[r2SCAN+rVV10] silicon magnesium oxynitride glass (Mg/(Si+Mg) = 0.09, N/(N+O) = 0.82) (remark: a learned potential made the glass): ρ = 2.953 g/cm^3, modulus of elasticity in tension = 215.338 GPa, average cation coordination number = 4.075, average distance between bonded atoms = 1.770 Å, per-atom formation energy = -1.370 eV per atom